Computed values

| Formula | Symmetry | Functional | Result |
|---|---|---|---|
| Ta2Zn4N | P3 | r²SCAN | cell volume V 878.8 Å³; number of atoms in the cell 63 |
| Na3TaNb2O9 | Cmmm | SevenNet-0 (machine-learned potential) | cell volume V (Z = 2) 384.0 Å³ |
| tantalum diselenide | P-6m2 | r2SCAN+D3(BJ) | cell volume V 264.5 Å³; number of atoms in the cell 12; volume per atom 22.04 Å³ |
| ordered AlAs0.25Sb0.75 | R3m | GGA-PBEsol | cell volume V (hexagonal axes) 664.7 Å³; number of atoms in the cell 24 |
| La6Al2SiS14 | P3 | r²SCAN | cell volume V 540.3 Å³; number of atoms in the cell 23; volume per atom 23.49 Å³ |
| trigonal tellurium | - | SevenNet-l3i5 (machine-learned potential) | cell volume V (3 atoms) 106.2 Å³; volume per atom 35.42 Å³ |
| W4TaC5 | P-6m2 | GGA-PBEsol | cell volume V 105.0 Å³; number of atoms in the cell 10 |
| Al4TlRh5 | P4/mmm | PET-OMat-S (machine-learned potential) | cell volume V (Z = 1) 145.0 Å³ |
| Sn2Cu2Gd | P4/nmm | r²SCAN | cell volume V 204.2 Å³; number of formula units Z 2 |
| Rh2LiSi | Immm | GGA-PBEsol | cell volume V 93.79 Å³; number of formula units Z 2 |
| wurtzite-stannite MgCu2SiS4 | - | LDA | cell volume V 284.0 Å³; number of formula units Z 2; volume per atom 17.75 Å³ |
| KMnTe2 | I-4m2 | GGA-PBEsol | cell volume V 251.0 Å³; number of formula units Z 2 |
| InGa6As7 | R3m | r²SCAN | cell volume V (hexagonal axes, 42 atoms) 990.9 Å³ |
| GaCH3Te | P3m1 | r2SCAN+rVV10 | cell volume V (6 atoms) 94.74 Å³ |
| CoTa8 | I4/mmm | EAM (force field) | cell volume V 311.2 Å³; number of formula units Z 2 |
| Ru2Ba3O7 | I4/mmm | r²SCAN | cell volume V (Z = 2) 345.1 Å³ |
| chalcopyrite copper aluminum diselenide | I-42d | HSE06 | cell volume V 349.9 Å³; number of atoms in the cell 16 |
| CuSiO3·H2O | R-3 | rev-vdW-DF2 | cell volume V (hexagonal axes) 1452 Å³; number of atoms in the cell 144 |
| Rb2Au2Cl5 | P-1 | rev-vdW-DF2 | cell volume V (9 atoms) 303.9 Å³ |
| WCoGe | P3112 | BLYP | cell volume V 131.1 Å³; number of atoms in the cell 9 |
| rubidium metaphosphate | P21/c | GGA-PBEsol | cell volume V (20 atoms) 331.1 Å³ |
| ordered In0.2Al0.8As0.2P0.2Sb0.6 | Cm | GGA-PBEsol | cell volume V (20 atoms) 536.0 Å³; volume per atom 26.80 Å³ |
| Al2CoMn | R-3m | r²SCAN | cell volume V (hexagonal axes) 296.9 Å³; number of formula units Z 6; volume per atom 12.37 Å³ |
| Fe5ZnO8 | I-4m2 | r2SCAN+U | cell volume V 304.1 Å³; number of atoms in the cell 28 |
| hafnium silicate | R-3m | GGA-PBEsol | cell volume V (hexagonal axes, 18 atoms) 165.6 Å³ |
| VZnN2 | R-3m | PET-OMAD-S (machine-learned potential) | cell volume V (hexagonal axes, 12 atoms) 109.1 Å³ |
| Zn3CdO4 | P-4m2 | GGA-PBEsol | cell volume V 101.9 Å³; number of formula units Z 1; volume per atom 12.73 Å³ |
| ZnAg2Cs2P2 | C2/m | HSE06 | cell volume V 520.9 Å³; number of formula units Z 2 |
| Ag3SbS4 | I-42m | r2SCAN+rVV10 | cell volume V 381.0 Å³; number of atoms in the cell 16; volume per atom 23.81 Å³ |
| SnRhZrLi | F-43m | LDA | cell volume V (Z = 4) 255.3 Å³; volume per atom 15.96 Å³ |
| YInSc3N5 | Imm2 | HSE06 | cell volume V (Z = 2) 244.1 Å³ |
| titanium monosulfide | P-6m2 | PET-MAD-S 1.6 (machine-learned potential) | cell volume V 29.78 Å³; number of atoms in the cell 2 |